First-principles data

At the r2SCAN level, Mo3YB7 in Pnma, orthorhombic shows a DOS at the Fermi level of 0.24 per eV per atom.